Computed values

According to MACE-MPA-0 (machine-learned potential), CoNiCu in P3m1, #156 has a unit-cell volume (3 atoms) of 33.77 Å³.
According to r2SCAN-L, LaCoIrGe2 in I-4m2, #119 has a unit cell volume of 180.8 Å³, a number of atoms in the cell of 10 and a volume per atom of 18.08 Å³.
According to r²SCAN, MgPtBi in F-43m has a unit-cell volume of 270.1 Å³ and a number of atoms in the cell of 12.
According to r²SCAN, Ca4Pd3Au in P4/mmm, #123 has a volume of the conventional unit cell of 176.4 Å³, a number of formula units Z of 1 and a volume per atom of 22.05 Å³.